DFT (PBE) gives BaPbCrNbO6 in F-43m a volume of the unit cell of 522.7 Å³ and a number of atoms in the cell of 40. PET-OMat-S (machine-learned potential) predicts that RhCuAl2 in P4/mmm has a volume of the unit cell of 53.79 Å³, a number of formula units Z of 1 and a volume per atom of 13.45 Å³. r2SCAN+U gives NaMn2Mo2O10H3 in C2/m a volume of the unit cell (Z = 2) of 427.0 Å³. r2SCAN+D3(BJ) predicts that NaAuF4 (sodium tetrafluoroaurate) in I4/mcm has a volume of the unit cell (Z = 4) of 322.6 Å³. MACE-MPA-0 (machine-learned potential) predicts that RbGdSeS in P2/m has a volume of the unit cell of 243.4 Å³ and a number of formula units Z of 2. r2SCAN meta-GGA gives NaH in Fm-3m a volume of the unit cell of 110.5 Å³, a number of formula units Z of 4 and a volume per atom of 13.81 Å³. r2SCAN meta-GGA gives UHfN2 in P42/mmc a volume of the unit cell (Z = 4) of 209.1 Å³. r2SCAN meta-GGA predicts that RbNbO3 in Fd-3m has a volume of the unit cell of 1227 Å³ and a number of formula units Z of 16. r2SCAN+rVV10 gives FeSeI in P21/c a volume of the unit cell of 362.5 Å³, a number of atoms in the cell of 12 and a volume per atom of 30.21 Å³. r2SCAN meta-GGA gives MgCu5In2 in P4/mmm a volume of the unit cell (8 atoms) of 117.8 Å³. r2SCAN+rVV10 predicts that La4P2SeBr in P2/m has a volume of the unit cell (Z = 1) of 224.6 Å³ and a volume per atom of 28.08 Å³. HSE12 gives Ba2NiGe in R3m a volume of the unit cell (hexagonal axes, 12 atoms) of 446.7 Å³. r2SCAN meta-GGA predicts that MnP-type PtGe in Pnma has a volume of the unit cell (8 atoms) of 131.4 Å³. vdW-DF3-opt2 predicts that orthorhombic tungsten ditelluride has a volume of the unit cell (Z = 4) of 310.6 Å³. r2SCAN+rVV10 predicts that Mg3Lu in Pm-3m has a volume of the unit cell of 96.13 Å³, a number of atoms in the cell of 4 and a volume per atom of 24.03 Å³. DFT (PBE) predicts that RbZn2BO3H2 in R32 has a volume of the unit cell (hexagonal axes) of 420.8 Å³ and a number of formula units Z of 3. HSE06+D3 predicts that Na7AsS2 in Cmcm has a volume of the unit cell of 834.8 Å³ and a number of atoms in the cell of 40. SevenNet-0 (machine-learned potential) predicts that InAl3P2As2 in Pm has a volume of the unit cell of 186.8 Å³, a number of formula units Z of 1 and a volume per atom of 23.35 Å³. DFT (PBEsol) gives Cr7Ge in Pm-3 a volume of the unit cell (8 atoms) of 91.86 Å³. r2SCAN+rVV10 predicts that C9H9BrCuN5 in P-1 has a volume of the unit cell (50 atoms) of 524.0 Å³. DFT-LDA predicts that Zr4PSI4 in P2/m has a volume of the unit cell of 248.0 Å³ and a number of formula units Z of 1. PET-MAD-S 1.6 (machine-learned potential) gives ordered TaSi0.75Ge0.25 in Pmmm a volume of the unit cell of 128.4 Å³ and a number of atoms in the cell of 8. BEEF-vdW predicts that Ru3InSiGe in I4/mmm has a volume of the unit cell (24 atoms) of 351.0 Å³. r2SCAN meta-GGA gives Ta6CoRu5 in C2/m a volume of the unit cell (24 atoms) of 373.4 Å³.